Computed values

r2SCAN meta-GGA gives Hf₂Zr₄Sn₃C₃ (C2/c) a calculated band gap with spin-orbit coupling of 0.00 eV.

HSE06 hybrid DFT gives SiPtO₄ (I4₁md) a density of 8.585 g/cm³, a mean distance to the nearest neighbour of 1.792 Å, a lattice constant a of 6.187 Å, a lattice constant c of 5.803 Å and a mean distance from the Si site to its 6 nearest neighbours of 1.809 Å.

r2SCAN meta-GGA predicts that HoAl3 (Pm-3m) has a nearest neighbours (Ho–Al) of 2.98 Å.

r2SCAN+rVV10 predicts that a RuAl (110) coating on ZrO₂ (100) (polar orthorhombic hafnia structure) (remark: this method failed a lab check: a work of adhesion's change between two substrates) has a work of separation of 1.74 J/m², a work of adhesion (at most twice the metal's surface energy) of 1.74 J/m² and a contact angle of 111 degrees.